Simulation summary

compound & space group & theory & result \\
\hline
RuRh3Ga4 & P4/mmm & HSE12 & conventional cell volume (8 atoms) 106.8 Å³ \\
Ti7Cr & Cmmm & DFT-HSE06 & conventional cell volume 263.4 Å³; number of formula units Z 2; volume per atom 16.46 Å³ \\
sodium hexachlorotantalate & P4_2/mcm & DFT-r2SCAN & cell volume 424.2 Å³; number of atoms in the cell 16; volume per atom 26.51 Å³ \\
LiCrGeO4 & P2/m & r²SCAN+U & unit cell volume (7 atoms) 62.02 Å³ \\
BaNiTe3 & P2_1/m & DFT-r2SCAN & volume of the conventional unit cell (Z = 4) 639.2 Å³ \\
Pb4SnS3TeSe & Imm2 & DFT (LDA) & cell volume V 535.2 Å³; number of formula units Z 2 \\
Ba3SiO & Pm-3m & DFT-r2SCAN & conventional cell volume (Z = 1) 154.2 Å³ \\
IrCu8 & I4/mmm & DFT-r2SCAN & unit cell volume (Z = 2) 212.7 Å³; volume per atom 11.82 Å³ \\
As3Se3O & P6_3/m & DFT-PBEsol & volume of the conventional unit cell (14 atoms) 295.5 Å³ \\
Pt3TeSe3S2 & R3 & PET-OMAD-S (machine-learned potential) & cell volume (hexagonal axes) 543.7 Å³; number of formula units Z 3; volume per atom 20.14 Å³ \\
Mn3WN4 & P-43m & DFT-r2SCAN & conventional cell volume 99.60 Å³; number of formula units Z 1 \\
Ti2V2C3N & R-3m & MACE-MPA-0 (machine-learned potential) & volume of the unit cell (hexagonal axes) 226.3 Å³; number of atoms in the cell 24 \\
PuCoC2 & Amm2 & DFT-PBEsol & unit cell volume 93.69 Å³; number of atoms in the cell 8 \\
K2TaNbO6 & P4/mmm & DFT-PBEsol & conventional cell volume 126.9 Å³; number of formula units Z 1 \\
MgZnSe2 & P-4m2 & PET-MAD-S 1.6 (machine-learned potential) & unit cell volume 97.89 Å³; number of atoms in the cell 4 \\
Nb6Mo2Ga & P-3m1 & DFT-r2SCAN & unit cell volume (9 atoms) 153.9 Å³ \\
Cu2HgSnS4 & Pmn2_1 & SevenNet-0 (machine-learned potential) & unit cell volume (Z = 2) 351.0 Å³ \\
Hf3Si & Pmmn & DFT-PBEsol & volume of the unit cell 150.4 Å³; number of formula units Z 2; volume per atom 18.80 Å³ \\
BiI3 & R-3 & DFT-PBE & volume of the conventional unit cell (hexagonal axes, Z = 6) 1245 Å³ \\
Hg2InTaO6 & R-3 & r²SCAN+rVV10 & unit cell volume (hexagonal axes, 30 atoms) 380.4 Å³ \\
Mg2AuCu3 & R-3m & LAK & unit cell volume (hexagonal axes, Z = 3) 284.2 Å³ \\
BaSnS3 & R-3c & r²SCAN+D3(BJ)-ATM & unit cell volume (hexagonal axes) 752.3 Å³; number of formula units Z 6; volume per atom 25.08 Å³ \\
ScInS2 & R-3m & TM & volume of the conventional unit cell (hexagonal axes) 264.5 Å³; number of formula units Z 3; volume per atom 22.04 Å³ \\
Cu2SO & Fmmm & DFT-PBEsol & unit cell volume 444.9 Å³; number of atoms in the cell 32; volume per atom 13.90 Å³ \\